| Crystal | Space group | System | Method | Strain along the (0001) plane normal [%] |
|---|---|---|---|---|
| Ni2CuSn4 | R-3m | +1% biaxial strain in the (0001) plane | r²SCAN | -0.747 |
| VSn2S3Se3 | R3 | -1.2% (0001) biaxial strain | r2SCAN+D3(BJ) | 1.054 |